[r2SCAN meta-GGA] wurtzite gallium(III) nitride (#186), carbon substituting for nitrogen next to calcium substituting for gallium (CN–CaGa): metastable (3+/2+) defect level above the top of the valence band = -0.03 eV, metastable (2+/+) defect level above the top of the valence band = 0.50 eV, metastable (+/0) defect level above the top of the valence band = -0.04 eV, metastable (0/-) defect level above the top of the valence band = 0.20 eV
[r²SCAN+rVV10] R-3m PtTe(0001)/R-3m Bi3Se4(0001) stack: work of separation W_sep = 0.31 J/m2, minimum interfacial distance = 3.44 Å, CPD = -0.03 eV
[HSE06 with spin–orbit coupling] Ca2Pt3O8 (R-3m), electrons: Seebeck coefficient S at T = 600 K and doping concentration 1e+18 cm⁻³ = -756 uV/K, Seebeck coefficient S at T = 600 K and doping concentration 1e+19 cm⁻³ = -557 uV/K, Seebeck coefficient S at T = 600 K and doping concentration 1e+20 cm⁻³ = -359 uV/K, Seebeck coefficient S at T = 600 K and doping concentration 1e+21 cm⁻³ = -160 uV/K
[r2SCAN meta-GGA] BiMgO3 (#14): hull distance = 117 meV atom⁻¹, cohesive energy (E_coh) = 4.24 eV per atom, ρ_calc = 7.30 g/cm³, ΔEf with SOC = -1.638 eV per atom
[r²SCAN with spin–orbit coupling] BiMgTeO6 (#163), conduction-band electrons (remark: The undoped crystal's own electrons and holes change the coefficient by 10 μV/K or more up to 10²¹ per cm³ at 300 K, up to 10²¹ at 600 K and up to 10²¹ at 900 K, and the second set's often at heavier doping and lower temperature too. Those values, of which some even have their sign reversed, hang on the overlap, and on giving electrons and holes the same relaxation time. r2SCAN can close a real gap. HSE06 gives these bands no gap): Seebeck coefficient S at T = 600 K and doping concentration 1e+18 cm⁻³ = 6 uV/K, Seebeck coefficient S at T = 600 K and doping concentration 1e+19 cm⁻³ = 6 uV/K, Seebeck coefficient S at T = 600 K and doping concentration 1e+20 cm⁻³ = 5 uV/K, Seebeck coefficient S at T = 600 K and doping concentration 1e+21 cm⁻³ = -3 uV/K
[r2SCAN meta-GGA] Ba2InSn3 (#69): average volume of barium atoms by Bader partitioning = 31.1 Å^3, average volume of indium atoms by Bader partitioning = 34.6 Å^3, average volume of tin atoms by Bader partitioning = 39.5 Å^3
[r2SCAN meta-GGA] Hf2TlC (P63/mmc): total magnetic moment per atom = 0.0 Bohr magnetons per atom
[r²SCAN+rVV10 shifted to the HSE06 gap] ordered Rb1.5Li1.5Sb (#166): real part of the refractive index at 589 nm with the electric field perpendicular to c = 3.23, refractive index n in the crystallographic c direction at λ = 589 nm = 3.03
[r2SCAN meta-GGA] LiPdGaF6 (#163): CBM effective mass = 31.00 m₀
[r²SCAN+U] Nd2Co(SO4)2(TeO3)2 (#2), at 300 K: third-order force as a percentage of the second-order force for classical thermal displacements = 14
[r²SCAN+rVV10] Rb3AsSe16 (#203): elastic stiffness C11 = 35.7 GPa, elastic stiffness C12 = 11.9 GPa, elastic stiffness C44 = 6.3 GPa
[r²SCAN with spin–orbit coupling] Cd4OF6 (P42/nmc), holes (remark: The holes are so heavy that they may hop rather than move in bands, which the calculation assumes): maximum S²σ/τ at room temperature = 13 ×10¹⁰ W/(m K² s), maximum S²σ/τ at 600 K = 13 ×10¹⁰ W/(m K² s), maximum S²σ/τ at 900 K = 12 ×10¹⁰ W/(m K² s)